formula; space group; system; theory; result
Rb2MnSc2S6; C2/m; -; r²SCAN; "DOS effective mass md* of the conduction band 4.8 m₀; NC (300 K) 2.7e+20 cm⁻³; spacing of the two lowest conduction bands in the spin channel of the CBM 0.00 eV; energy separation to the opposite-spin conduction band minimum 0.59 eV; mh* 0.80 m₀; m*_DOS,h 1.1 m₀"
CaIr2Sb2; P4/nmm; -; r²SCAN; "reflectance at 450 nm 37 %; reflectance at 550 nm 46 %; reflectance at 633 nm 56 %; reflectance at 650 nm 56 %"
MgAg5Ga6; C2/m, monoclinic; -; r²SCAN; "Ag–Ga nearest-neighbor distance 2.77 Å; Mg–Ga nearest-neighbor distance 2.85 Å"
Ca3InP3; Pnma, orthorhombic; at 600 kelvin; r²SCAN; "50% thermal conductivity accumulation frequency at 100 nm grain size 57 cm⁻¹; 90% thermal conductivity accumulation frequency at 100 nm grain size 163 cm⁻¹"
La2MnRhO6; C2/m, monoclinic; -; r²SCAN+U; "elastic constant C44 51.1 GPa; elastic constant C55 65.0 GPa; elastic constant C66 11.0 GPa; elastic constant C15 -14.3 GPa; elastic constant C25 -23.0 GPa; elastic constant C35 -27.6 GPa"
Sr2Pt4ZnGa3; P-4m2, tetragonal; -; r²SCAN; "Pt–Ga nearest-neighbor distance 2.52 Å; Pt–Zn nearest-neighbor distance 2.57 Å; Sr–Pt nearest-neighbor distance 3.33 Å"
Mn2Ge3O8; C2/m, monoclinic; -; r²SCAN+U, from the elastic constants; "polycrystalline P-wave velocity VP 6.67 km s⁻¹; vt (polycrystal) 3.24 km s⁻¹; elastic Debye temperature 467 K"
AgNiSnS4; Imma; -; r²SCAN; "product of resistivity and electron mean free path along the least favourable axis 79.6 ×10⁻¹⁶ Ω m²; spin polarisation of the current 100 %"